Simulation summary

formula, space group, method, remark, result
BaCd2Sr, R3m, PET-OMat-S (machine-learned potential), doubtful: it relaxed to a cell whose proportions differ from the given one's by over 8%, volume of the unit cell (hexagonal axes) 532.3 Å³; number of formula units Z 3; volume per atom 44.36 Å³
MoRh2Zn, P4/mmm, PET-OMat-S (machine-learned potential), -, volume of the conventional unit cell (4 atoms) 57.21 Å³
CdLi2O4Ti, I-4m2, r²SCAN, -, conventional cell volume (16 atoms) 173.0 Å³
GaGeK, P6_3/mmc, LDA, -, conventional cell volume 157.9 Å³; number of atoms in the cell 6
Cu2HfSe3, C2/m, r²SCANh, -, cell volume V 502.6 Å³; number of formula units Z 4
Mn4Co3GaC, P4/nmm, r²SCAN, -, unit cell volume (18 atoms) 212.0 Å³; volume per atom 11.78 Å³
RuIn3, P42/mnm, PBEsol, -, cell volume 350.6 Å³; number of atoms in the cell 16
Al2In2NSb3, R3m, GAM, -, volume of the unit cell (hexagonal axes) 703.7 Å³; number of atoms in the cell 24
Ga2NbO5, P1, r²SCAN, -, conventional cell volume (64 atoms) 752.6 Å³; volume per atom 11.76 Å³
Zr3As4, I-43d, r²SCAN+SOC, -, conventional cell volume (28 atoms) 544.4 Å³; volume per atom 19.44 Å³
CaS3Sn, R-3c, r²SCAN, -, cell volume V (hexagonal axes) 692.7 Å³; number of formula units Z 6
AlAs2Ga2NaTe2, P-4m2, r²SCAN+rVV10, -, conventional cell volume 221.7 Å³; number of atoms in the cell 8; volume per atom 27.71 Å³